Computed values

crystal	space group	method	result
RaAu2F12	P-4m2, no. 115	r²SCAN+rVV10	unit cell volume 260.2 Å³; number of atoms in the cell 15
KRbFBr	Pmmm, no. 47	LDA	unit cell volume 98.81 Å³; number of atoms in the cell 4
BiGaO3	R-3c, no. 167	SevenNet-l3i5 (machine-learned potential)	unit cell volume (hexagonal axes, Z = 6) 360.5 Å³
Hf3Zr2TaN6	P3m1, no. 156	PET-OMAD-S (machine-learned potential)	unit cell volume (Z = 1) 135.6 Å³
Mg3Ni2Ge	Fd-3m, no. 227	r2SCAN	unit cell volume (96 atoms) 1467 Å³; volume per atom 15.28 Å³
CaNi5Pt42	C2/m, no. 12	r2SCAN	unit cell volume 1448 Å³; number of formula units Z 2; volume per atom 15.08 Å³
wurtzite ZnSe	P63mc	PET-OMat-S (machine-learned potential)	unit cell volume (4 atoms) 94.60 Å³; volume per atom 23.65 Å³
CeFe2P2	I4/mmm	r2SCAN	unit cell volume (10 atoms) 146.8 Å³
GeS2	Fdd2, no. 43	PET-OMAD-S (machine-learned potential)	unit cell volume 1977 Å³; number of formula units Z 24; volume per atom 27.46 Å³
AlWCl8	Cmcm, no. 63	r2SCAN	unit cell volume (Z = 4) 1149 Å³
PtCu3Zn	C2/m, no. 12	r2SCAN	unit cell volume 254.9 Å³; number of atoms in the cell 20; volume per atom 12.74 Å³
ZnHg3Se4	Amm2, no. 38	BEEF-vdW	unit cell volume 502.7 Å³; number of formula units Z 2; volume per atom 31.42 Å³
cubic perovskite CsCaF3	Pm-3m	r2SCAN	unit cell volume 92.10 Å³; number of formula units Z 1
Na13Ca2U2P3	P-3m1, no. 164	r2SCAN	unit cell volume 708.2 Å³; number of formula units Z 1; volume per atom 35.41 Å³
RbMn4AsSe3	Cm, no. 8	r²SCAN+rVV10	unit cell volume 454.5 Å³; number of formula units Z 2
Ca3Zn3BiSb2H3	R3	r2SCAN	unit cell volume (hexagonal axes) 719.4 Å³; number of formula units Z 3
RuCoAl	I4mm, no. 107	PBE	unit cell volume (Z = 2) 76.72 Å³
LiFe2I6	C2/c	r²SCAN+U+rVV10	unit cell volume 1380 Å³; number of formula units Z 4
YZr2Si2	P4/mbm, no. 127	r2SCAN	unit cell volume (Z = 2) 199.9 Å³
HfCo2NiSi5	P3m1, no. 156	SOGGA	unit cell volume 122.5 Å³; number of atoms in the cell 9
ZrCo2As2	I4/mmm	r²SCAN+rVV10	unit cell volume 144.0 Å³; number of atoms in the cell 10
Ba2SrSi6	P-3m1, no. 164	PET-OMat-S (machine-learned potential)	unit cell volume 225.2 Å³; number of formula units Z 1; volume per atom 25.02 Å³
α-GaN	-	PBE+D3(BJ)	unit cell volume (Z = 2) 46.11 Å³; volume per atom 11.53 Å³
Mg6TiO8	Fm-3m, no. 225	PET-OMAD-S (machine-learned potential)	unit cell volume 601.3 Å³; number of atoms in the cell 60